Computed values

Compound	Space group	Functional	Result
MoCoP	P21/m	r²SCAN	volume magnetization μ_0M 0.028 T; spin polarisation P(E_F) 25 %
PuPb₃Cs₄Br₁₂	#12	r²SCAN+U	volume magnetization μ_0M 0.085 T; spin polarisation P(E_F) 63 %
Mn₄TiHf	#36	r²SCAN	volume magnetization μ_0M 0.53 T; magnitude of the spin polarization at the Fermi level 24 %
PtNi₂	#141	r²SCAN	volume magnetization μ_0M 0.66 T; spin polarisation P(E_F) -80 %
Sr2MgNi16	R3m	r²SCAN	volume magnetization μ_0M 0.41 T; spin polarisation P(E_F) -71 %
La5Mg4Al	P4/mmm	r²SCAN	volume magnetization μ_0M 0.017 T; spin polarisation P(E_F) -1 %
Mg₂La₂Sb₃	#12	r²SCAN+rVV10	volume magnetization μ_0M 0.019 T; spin polarisation P(E_F) -2 %
Ba4YNb3O12	Im-3m	r²SCAN	volume magnetization μ_0M 0.069 T; spin polarisation P(E_F) 59 %
TiMnTe₄	#10	r²SCAN+rVV10	volume magnetization μ_0M 0.23 T; spin polarisation P(E_F) 62 %
CaAm₂B₂O₆	#12	r²SCAN	volume magnetization μ_0M 1.18 T; spin polarisation P(E_F) 100 %
Zn₈Co₄Mg	#139	r²SCAN	volume magnetization μ_0M 0.37 T; spin polarisation P(E_F) 14 %
Ti₈Ca₃S₁₆	#12	r²SCAN	volume magnetization μ_0M 0.12 T; spin polarisation P(E_F) 95 %
C₁₂H₂₄Cl₂CuMn₂N₄O₈	#2	r²SCAN+rVV10	volume magnetization μ_0M 0.023 T
Mn2AuGe2	Pmma	r²SCAN	volume magnetization μ_0M 0.45 T; spin polarisation P(E_F) 11 %
Ga₆Ni₆Hf	#71	r²SCAN	volume magnetization μ_0M 0.076 T; spin polarisation P(E_F) 25 %
LaPuCl6	P-6	r²SCAN+rVV10	volume magnetization μ_0M 0.28 T
Ba₆As₃S	#14	r²SCAN+rVV10	volume magnetization μ_0M 0.029 T; spin polarisation P(E_F) 89 %
Ru₆MnV₅	#65	r²SCAN	volume magnetization μ_0M 0.49 T; spin polarisation P(E_F) 64 %
LaMn12C6	R-3m	r²SCAN	volume magnetization μ_0M 0.28 T; spin polarisation P(E_F) 11 %
ZrCl	#164	r²SCAN+rVV10	volume magnetization μ_0M 0.038 T; spin polarisation P(E_F) 39 %
Ca3Co2Si4O14	C2/c	r²SCAN+U	volume magnetization μ_0M 0.26 T
VTiH₄	#123	r²SCAN	volume magnetization μ_0M 0.50 T; spin polarisation P(E_F) 4 %
Rb2MoBr2F4	I4/mmm	r²SCAN+U+rVV10	volume magnetization μ_0M 0.10 T
PuMgK₂Cl₆	#14	r²SCAN+U	volume magnetization μ_0M 0.25 T
VEuSi₂O₇	#5	r²SCAN+U	volume magnetization μ_0M 0.72 T; spin polarisation P(E_F) 100 %
FeF₄	#15	r²SCAN+U	volume magnetization μ_0M 0.00 T; E(lowest non-FM order) − E(FM) -17 meV per magnetic atom
RhAgRbF₆	#149	r²SCAN	volume magnetization μ_0M 0.068 T
Ni2PdPtTe6	R3	r²SCAN	volume magnetization μ_0M 0.001 T; spin polarisation P(E_F) -1 %
AlRhRuV	#216	r²SCAN	volume magnetization μ_0M 0.22 T; spin polarisation P(E_F) 96 %
Al₃GaBa₂	#25	r²SCAN	volume magnetization μ_0M 0.005 T; spin polarisation P(E_F) 30 %
Tl2Ni3F8	C2/m	r²SCAN+U	volume magnetization μ_0M 0.34 T
HgGd	#221	r²SCAN	volume magnetization μ_0M 1.75 T; spin polarisation P(E_F) 17 %